Computed values

Co3NiGe2Si2 (Pm) by PET-OMat-S (machine-learned potential) => cell volume (8 atoms) 101.0 Å³